First-principles data

Task: estimate the AMSET without the carriers' screening of phonons (r2SCAN's bands fitted to HSE06's, with spin-orbit coupling) result for cinnabar-type HgTe (temperature: 300, bands: hse06, carriers: holes, doping: 19).
Answer: AMSET thermopower at 300 K for 10¹⁹ cm⁻³ hole doping 371 μV K⁻¹, maximum p-type power factor at 300 K from AMSET 7.4 μW/(cm K²), p-type PF_max (AMSET, best axis, 300 K) 8.1 μW/(cm K²), best-to-worst-axis S²σ ratio at 300 K from AMSET, at the hole concentration that maximises the best-axis S²σ 1.4 and figure of merit zT at 300 K and optimal hole doping, using an assumed value of κl 0.19